tetragonal Ni₁₁CuSn₂Te₂Se₂ in P4mm, No. 99 was studied in DFT (r2SCAN) (remark: the magnetic order is undecided), where its magnetic moment equals 1.06 μB per formula unit.

orthorhombic Ni₂Rh₃Pt₃ in Pmmm, No. 47 was studied in DFT (r2SCAN), where its magnetic moment per formula unit equals 4.10 μB.